{"formula": "Cl₂Cs₃F₆Sb", "sg": "C2/m, no. 12", "xc": "DFT (r2SCAN)", "mean electron effective mass [m_e]": 1.30}
{"formula": "BrI₂RbSn", "sg": "P2₁/m, no. 11", "xc": "r2SCAN+rVV10", "mean electron effective mass [m_e]": 0.52}
{"formula": "CuScTe₂", "sg": "C2/m, no. 12", "xc": "r2SCAN+rVV10", "mean electron effective mass [m_e]": 0.71}
{"formula": "NiCo5O12", "sg": "P-1", "xc": "r2SCAN+U+rVV10", "mean electron effective mass [m_e]": 4.30}
{"formula": "Cs₂Cu₂F₆Ni", "sg": "C2/m, no. 12", "xc": "r2SCAN+U", "mean electron effective mass [m_e]": 0.69}
{"formula": "C₁₈H₁₈Cl₂N₂O₂", "sg": "P1̄, no. 2", "xc": "r2SCAN+rVV10", "mean electron effective mass [m_e]": 3.70}
{"formula": "ClRhTe", "sg": "C2/m, no. 12", "case": "shear strain of +2.4% between the [001] and [010] directions", "xc": "r2SCAN+rVV10", "remark": "doubtful", "mean electron effective mass [m_e]": 0.46}
{"formula": "Ag₂CaF₈Si", "sg": "P2/m, no. 10", "xc": "DFT (r2SCAN)", "mean electron effective mass [m_e]": 0.65}
{"formula": "Al₄InPSb₄", "sg": "Cm, no. 8", "xc": "DFT-PBEsol", "mean electron effective mass [m_e]": 0.27}
{"formula": "Li2PtH6", "sg": "Fm-3m", "xc": "DFT (r2SCAN)", "mean electron effective mass [m_e]": 0.39}
{"formula": "NiRhSe6", "sg": "P-1", "xc": "DFT (r2SCAN)", "mean electron effective mass [m_e]": 2.00}
{"formula": "platinum tetrafluoride", "sg": "P2/c, no. 13", "xc": "r2SCAN+rVV10", "mean electron effective mass [m_e]": 7.30}